triclinic CrAgO4 (space group P-1, No. 2), start: r²SCAN
functional: G0W0@r2SCAN
splitting between majority- and minority-spin conduction band minima in r²SCAN-based G0W0: 0.00 eV
spin splitting ΔE_VBM (G₀W₀/r²SCAN): 0.00 eV